Simulation summary

formula	symmetry	method	remark	result
Co₂NbZr₂	Immm, No. 71	PBEsol	-	conventional cell volume 164.3 Å³; number of atoms in the cell 10; volume per atom 16.43 Å³
pyrochlore-type indium disilicate	-	OFR2	-	conventional cell volume 845.0 Å³; number of atoms in the cell 88
Pt₅Ir₂Mn₄Mg	P4/mmm, No. 123	r2SCAN	-	conventional cell volume 174.8 Å³; number of formula units Z 1
Al₂Ta₂ZrC₂	R3̄m, No. 166	r2SCAN	-	conventional cell volume (hexagonal axes) 309.3 Å³; number of formula units Z 3; volume per atom 14.73 Å³
ReMnAl2Si2	P-4m2	PET-OMat-S (machine-learned potential)	not the ground state	conventional cell volume 91.16 Å³; number of atoms in the cell 6; volume per atom 15.19 Å³
NiCoMo₂Ge₂	Pmc2₁, No. 26	PET-OMat-S (machine-learned potential)	-	conventional cell volume (Z = 2) 162.5 Å³
TiVHfO₆	P3m1, No. 156	LDA	-	conventional cell volume (9 atoms) 83.06 Å³; volume per atom 9.229 Å³
Nb₂Ta₃TiC₆	P3m1, No. 156	r2SCAN	-	conventional cell volume 132.1 Å³; number of formula units Z 1
MoNbTaP₃	P6̄, No. 174	PET-OMAD-S (machine-learned potential)	-	conventional cell volume 90.04 Å³; number of atoms in the cell 6
TiGe₂C₃	P6₃mc, No. 186	PBEsol	-	conventional cell volume (Z = 2) 147.1 Å³
InHg₂AgSe₃S	Cm, No. 8	MACE-MPA-0+D3(BJ) (machine-learned potential)	-	conventional cell volume (Z = 2) 443.9 Å³
Cd₅RuDy₆	Cmmm, No. 65	r2SCAN	-	conventional cell volume (Z = 2) 586.6 Å³